crystal; symmetry; method; result
Mo7Si3; P-1, triclinic; r2SCAN meta-GGA; "unit cell volume 580.0 Å³; number of atoms in the cell 40"
Mn3Cr2O8; C2/m, monoclinic; r2SCAN meta-GGA; unit cell volume (26 atoms) 270.4 Å³